Calculations on HfZr2PdNi3P4 in Pm with SevenNet-l3i5 (machine-learned potential) yield a unit-cell volume (Z = 1) of 168.2 Å³ and a volume per atom of 15.29 Å³.
Calculations on KTaO3 in Pm-3m with vdW-DF-cx yield a unit-cell volume (5 atoms) of 63.93 Å³.
With r2SCAN+rVV10, we obtain for CoNi2Zn in P4/mmm (remark: doubtful: it relaxed to a cell whose proportions differ from the given one's by over 8%) a unit-cell volume of 44.83 Å³, a number of atoms in the cell of 4 and a volume per atom of 11.21 Å³.
With r2SCAN+D3(BJ), we obtain for mercurous iodide in I4/mmm a unit-cell volume (8 atoms) of 322.3 Å³.
With r2SCAN+rVV10, we obtain for U2AuSb4 in P-4m2 a unit-cell volume (Z = 1) of 185.5 Å³ and a volume per atom of 26.50 Å³.
With rVV10, we obtain for V4Se4Br3Cl in Cm a unit-cell volume of 555.0 Å³ and a number of formula units Z of 2.
With r2SCAN+rVV10, we obtain for BaSr2Pt3 in Cmcm a unit-cell volume (Z = 4) of 645.8 Å³.
With r2SCAN0, we obtain for foordite (tin niobate) a unit-cell volume (36 atoms) of 459.7 Å³.